Calculated properties

Crystal, Symmetry, System, Method, Remark, Result
La-Y-Mg-Al compound LaYMgAl, P4mm, -, r2SCAN, -, energy of formation -0.29 eV/atom
cesium titanium iodide CsTiI₃, C2/c, -, r2SCAN+U+rVV10, -, mean on site force constant (Cs) 13 N/m; mean on site force constant (Ti) 88 N/m; mean on site force constant (I) 49 N/m
Sc-Ta-Co compound ScTaCo₂, P4/mmm, -, r2SCAN, "metallic, and in good metals electrons carry most of the heat", bulk over shear modulus 1.83; longitudinal sound speed 5.21 km/s; transverse sound speed 2.93 km/s; mean sound speed 3.25 km/s; Debye temperature 392 K; minimum lattice thermal conductivity 1.0 W/(m K)
MgNiTi2O6, R3, -, r2SCAN+U, -, volume 10.2 Å³/atom
Cu₂(SeO₃)₂·H₂O, P2₁/c, -, r2SCAN, -, effective density of valence states at 300 K 2.5e+20 per cm³; distance to the next valence band of its spin 0.01 eV; distance to the valence top of the other spin 0.31 eV
Bi₂Ag₂Ba₂Se₃S₃, Pm, -, r2SCAN, -, mean distance from the Ba site to its 10 nearest neighbours 3.446 Å
Pd-In-Sn compound Pd₉In₂Sn, P4/mmm, -, r2SCAN, -, volume 16.0 Å³/atom
MgPd (110)/silver gallium sulfide (110) interface, -, -, r2SCAN+rVV10, this method failed a lab check: work of separation, work of separation 1.36 J/m²
PaOCl₂, Pbam, -, HSE06, -, calculated least direct gap 2.51 eV
Zr-Zn compound Zr₂Zn, Cmcm, -, r2SCAN, -, states at the Fermi level per eV per atom of its element (Zr 4d) 0.87; states at the Fermi level per eV per atom of its element (Zn 3d) 0.015
zinc-blende Si₀.₅Ge₀.₅, F4̄3m, "As–vacancy complex (As(Si)–V(Si)), ordered alloy", HSE06, As_Si–v_Si(-1) can rearrange into a lower defect, binding energy (positive if they attract) (Fermi level at mid-gap) 0.45 eV
amorphous Al73Ti27 oxide, -, -, r2SCAN+rVV10, a learned potential made the glass, density 3.386 g/cm³; Young's modulus 148.468 GPa; mean coordination of the cations 4.878; mean bond length 1.853 Å; formation energy -3.232 eV/atom